First-principles data

At the r2SCAN+rVV10 level, Fm-3m Ag(111) on Pmc21 AlGaN2(010) [wurtzite (10-10)] (remark: this method failed a lab check: work of separation) shows an ideal work of separation (W_sep) of 1.48 J/m².
At the r2SCAN meta-GGA level, the (0001) surface of BaSb2O6 (barium antimonate) [P-31m] shows a surface ionization potential (IP) of 4.64 eV.
According to r2SCAN meta-GGA, SnPd3Ca2Ge4 [P-4m2] has an unscreened Drude ħω_p of 4.37 eV, a lowest of the three principal unscreened plasma energies of 3.52 eV, a lowest plasmon energy of 13.82 eV, a Q_LSP (−ε′/ε″) at 633 nm of 0.27, a fraction of incident sunlight absorbed by an opaque specimen of 41 % and a VLT (10 nm film) of 33 %.
At the DFT (PBEsol) level, Mg2LaNbO6 [R3] shows a mean atomic volume of 11.9 A^3/atom.
According to r2SCAN meta-GGA, Ag4SiO4 (silver orthosilicate) [P42/n] (calculated at 300 K) has a 50% quantile of the κL-weighted phonon frequency distribution for a 100 nm grain size of 51 cm^-1 and a 90% quantile of the κL-weighted phonon frequency distribution for a 100 nm grain size of 265 cm^-1.
At the DFT (PBEsol) level, ZnPt2ScLa [I-4m2] (+1.5% isotropic strain within the (001) plane) shows a calculated energy gap of 0.00 eV.
According to r2SCAN+rVV10, C8H3Cl2CuNO4 [P21/c] has an energy separation to the next valence band of the same spin of 0.00 eV.
According to r2SCAN meta-GGA, Al4GaIn3Sr2Ba2 [I4mm] has a mean atomic volume of 29.2 A^3/atom.
At the HSE06 hybrid DFT level, Pu2AgLiSe4 [P2/m] shows a calculated direct band gap of 1.95 eV.
According to r2SCAN meta-GGA, Ta2Au3 [I4/mmm] has a length of lattice vector a of 2.910 angstrom, a unit-cell parameter c of 20.55 angstrom, a crystallographic density Dx of 18.18 g/cc, a mean distance to the closest neighbouring atom of 2.873 angstrom, a minimum first-shell coordination distance d_min of Au of 2.864 angstrom and a distance from gold to the furthest atom in its first coordination sphere of 3.000 angstrom.
According to r2SCAN+U, maricite-type sodium cobalt phosphate has a magnetization M of 0.00 μ_B/atom.
According to r2SCAN+rVV10, Sc2BaSe4 [Pnma] has an energy offset between the first and second valence bands of 0.04 eV.
According to r2SCAN+U, SrMnO2I [Cmcm] (remark: without LO-TO splitting) has an ω_max(Γ) of 635 cm^-1.
In experiments on AlN (P63mc), the cohesive energy is 5.76 eV per atom (heats of formation). In experiments on AlN (wurtzite, P63mc), the density is 3.3 g/cm³ (298 K). At the r2SCAN meta-GGA level, AlN [P42/mnm] shows a crystallographic density Dx of 3.14 g/cc, an E_hull (compound itself excluded from the hull) of 33 meV/atom and an atomisation energy per atom of 5.79 eV atom⁻¹.
At the r2SCAN meta-GGA level, In4AgPt3Sr2 [P-4m2] shows a DOS at the Fermi level of 0.47 per eV per atom.
At the r2SCAN with HSE06 band edges level, a zirconium dopant on a scandium site in spinel Sc2ZnS4 (under the most favorable growth conditions for the defect) shows a ΔHf (EF = E_VBM + Eg/2) of -0.79 eV.
At the r2SCAN meta-GGA level, AgYS2 [P3m1] (remark: signs depend on the cell's orientation) shows a piezoelectric modulus e15 of 0.35 C/m2, a piezoelectric modulus e22 of -0.38 C/m2, a piezoelectric modulus e31 of 0.06 C/m2 and a piezoelectric modulus e33 of -0.19 C/m2.
According to r2SCAN meta-GGA, Al7Ba2Si [P-4m2] has a K0 of 55 GPa.
At the r2SCAN meta-GGA level, Bi3CoZr5 [P63/mcm] shows a minimum Zr–Co interatomic distance of 2.60 angstrom, a dNN(Zr–Zr) of 2.94 angstrom and a minimum Zr–Bi interatomic distance of 3.02 angstrom.
At the r2SCAN meta-GGA level, WMgGdNaO6 [P21] shows a magnetization M of 0.00 μ_B/atom.
At the PBEsol+DMFT at 600 K with J = 0 eV and a fixed double counting, paramagnetic level, NiPd5 [C2/m] (j: 0.0, double counting: fixed, bands: pbesol, kelvin: 600) shows a DMFT-calculated electronic gap of the paramagnet of 0.0 eV, a maximum persistent local magnetic moment along one axis in the paramagnetic state (DMFT) of 0.71 μB and a max. local √⟨m_z²⟩ (DMFT) of 1.03 μB.
According to r2SCAN+rVV10, TmNaCs2Br6 [Fm-3m] (remark: 4f levels left out) has an energy above the convex hull of 0.0 meV/atom and a crystallographic density Dx of 4.50 g/cc.
According to r2SCAN with HSE06 band edges, a tin antisite on the zinc site in ilmenite-type zinc metastannate [R-3] (remark: further charges may be stable) has an E(+2/+1) - E_VBM of 3.29 eV, an E_CBM - E(+2/+1) of 0.07 eV, an E(+1/0) - E_VBM of 3.34 eV and an E_CBM - E(+1/0) of 0.02 eV.
At the GW (G0W0@r2SCAN) level, PtSi3P2 [P1] shows a calculated direct band gap of 1.72 eV, a Z(VBM) of 0.78, a quasiparticle weight at the conduction band minimum of 0.78 and a calculated minimum direct band gap with spin-orbit coupling of 1.66 eV.
According to r2SCAN+U+rVV10, AuMn2Br8 [C2/m] has a magnetization M of 0.82 μ_B/atom.
At the PBE0 level, a copper dopant on a zinc site next to a sulfur dopant on an oxygen site in ZnO (zinc oxide) (remark: Cu_Zn–S_O can rearrange into a lower defect) shows an E_bind (Cu_Zn (q = +1) + S_O (q = 0) -> (Cu_Zn-S_O) (q = +1), positive if bound) of 0.54 eV and an E_bind (Cu_Zn (q = 0) + S_O (q = 0) -> (Cu_Zn-S_O) (q = 0), positive if bound) of 0.23 eV.
According to r2SCAN meta-GGA, RhZr3Hf2 [Cmmm] has an average QTAIM charge of Hf of 0.19 e, an average QTAIM charge of Zr of 0.57 e and an average QTAIM charge of Rh of -2.10 e.
According to an index that was given by hand, SnBi2S4 [R-3m] (gap: HSE06, wavelength: 365, period: 100, width: 30, height: 150) (remark: a lower bound, with an index that was given by hand) has a wire-grid PER at 365 nm of 67.6 dB.
At the r2SCAN meta-GGA level, ZnIr2Rh5 [I4/mmm] shows a modulus of rigidity of 138 GPa, an E of 354 GPa, a Poisson ratio of 0.28, a crystallographic density Dx of 14.5 g/cc, a bulk modulus (K) of 270 GPa and a universal anisotropy of 0.25.
According to DD-RSH-CAM, a chlorine vacancy in C11H16Cl3N5Pd [P-1] (Wyckoff position 2i (0.33, 0.46, 0.28)) has an E(+1/0) - E_VBM of 1.96 eV, an E_CBM - E(+1/0) of 3.85 eV, an E(0/-1) - E_VBM of 4.04 eV and an E_CBM - E(0/-1) of 1.78 eV.
According to r2SCAN meta-GGA, Al2RuCo [P4/mmm] has an absolute value of the nuclear quadrupole coupling constant of ruthenium of 12.1 MHz, a highest nuclear quadrupole resonance frequency of ruthenium of 3.24 MHz, a zz component of the Al electric-field-gradient tensor in its principal axis system of 0.05 ×10²¹ V/m², an EFG asymmetry (Al) of 0.54, an absolute value of the nuclear quadrupole coupling constant of aluminum of 0.191 MHz and a highest nuclear quadrupole resonance frequency of aluminum of 0.054 MHz.
At the r2SCAN+rVV10 level, Ce(001)/TaSi2(10−11) (remark: this method failed its lab check) shows a separation work of 2.90 J/m², a work of adhesion (lesser of the work of separation and twice the metal surface energy) of 2.90 J/m² and a contact angle of 10 deg.